Simulation summary

Mg2Rh4GaGe (space group P4/mmm) | DFT-r2SCAN | mean ε2 over 800–2500 nm (interband only, no Drude term) 20
CuPt₃Sc₄ (space group R-3m, No. 166) | DFT-r2SCAN | mean ε2 over 800–2500 nm (interband only, no Drude term) 33
Ba₂Ge₃ (space group Cmcm, No. 63) | DFT-r2SCAN | mean ε2 over 800–2500 nm (interband only, no Drude term) 22
Nb₂N (space group Pnnm, No. 58) | DFT-r2SCAN | mean ε2 over 800–2500 nm (interband only, no Drude term) 30
IrRhMg₄La₂ (space group Amm2, No. 38) | DFT-r2SCAN | mean ε2 over 800–2500 nm (interband only, no Drude term) 31
PtCaBaSi₃ (space group Fmmm, No. 69) | DFT-r2SCAN | mean ε2 over 800–2500 nm (interband only, no Drude term) 19
CuPtRhSc (space group F-43m, No. 216) | DFT-r2SCAN | mean ε2 over 800–2500 nm (interband only, no Drude term) 37
Sc3SiC (space group P4/mbm) | DFT-r2SCAN | mean ε2 over 800–2500 nm (interband only, no Drude term) 11